First-principles data

Ta2Nb5 (R-3m) by r2SCAN meta-GGA -> DOS at E_F 1.35 per eV per atom
ordered Hg0.625Zn0.375S (I-4m2) by r2SCAN meta-GGA -> theoretical E_g 0.6 eV